r²SCAN predicts that DyPt4In in F-43m has a stiffness matrix element C11 of 235 GPa, a stiffness matrix element C12 of 154 GPa and a stiffness matrix element C44 of 78.0 GPa.
r²SCAN gives NaCd₂GaS₄ in No. 121 a stiffness matrix element C11 of 76.2 GPa, a stiffness matrix element C12 of 44.3 GPa, a stiffness matrix element C13 of 45.9 GPa, a stiffness matrix element C33 of 49.0 GPa, a stiffness matrix element C44 of 25.9 GPa and a stiffness matrix element C66 of 17.2 GPa.
r2SCAN+rVV10 predicts that MoNCl₃ in No. 2 has a stiffness matrix element C11 of 17.5 GPa, a stiffness matrix element C12 of 8.4 GPa, a stiffness matrix element C13 of 8.9 GPa, a stiffness matrix element C22 of 30.8 GPa, a stiffness matrix element C23 of 12.2 GPa and a stiffness matrix element C33 of 29.6 GPa.
r2SCAN+rVV10 gives Cd2Sn2SbP3 in C2 a stiffness matrix element C46 of 0.0 GPa.
r²SCAN gives Ag6ScF12 in R-3 a stiffness matrix element C11 of 75.5 GPa, a stiffness matrix element C12 of 48.6 GPa, a stiffness matrix element C13 of 62.6 GPa, a stiffness matrix element C33 of 115 GPa, a stiffness matrix element C44 of 15.5 GPa and a stiffness matrix element C14 of 0.2 GPa.
r2SCAN+rVV10 gives Ni₂VTe₂Se in No. 11 a stiffness matrix element C46 of 14.3 GPa.
r²SCAN predicts that Ni₆Sn₂B in No. 225 has a stiffness matrix element C11 of 253 GPa, a stiffness matrix element C12 of 149 GPa and a stiffness matrix element C44 of 53.3 GPa.
r²SCAN gives Pm2O3 in Ia-3 a stiffness matrix element C11 of 197 GPa, a stiffness matrix element C12 of 108 GPa and a stiffness matrix element C44 of 63.4 GPa.
r²SCAN gives Bi6TiO8(PO4)2 in C2 a stiffness matrix element C44 of 35.5 GPa, a stiffness matrix element C55 of 41.7 GPa, a stiffness matrix element C66 of 25.7 GPa, a stiffness matrix element C15 of 13.6 GPa, a stiffness matrix element C25 of 3.4 GPa and a stiffness matrix element C35 of 12.0 GPa.
r²SCAN predicts that Sr₂PdZnGa₂ in No. 72 has a stiffness matrix element C44 of 23.2 GPa, a stiffness matrix element C55 of 36.2 GPa and a stiffness matrix element C66 of 25.4 GPa.
r²SCAN gives MgSi₁₆O₃₂ in No. 10 a stiffness matrix element C44 of 35.6 GPa, a stiffness matrix element C55 of 41.6 GPa, a stiffness matrix element C66 of 34.9 GPa, a stiffness matrix element C15 of -2.1 GPa, a stiffness matrix element C25 of 2.0 GPa and a stiffness matrix element C35 of -3.7 GPa.
r²SCAN gives Sc₄Ni₃Rh in No. 47 a stiffness matrix element C11 of 198 GPa, a stiffness matrix element C12 of 88.2 GPa, a stiffness matrix element C13 of 87.5 GPa, a stiffness matrix element C22 of 197 GPa, a stiffness matrix element C23 of 87.3 GPa and a stiffness matrix element C33 of 195 GPa.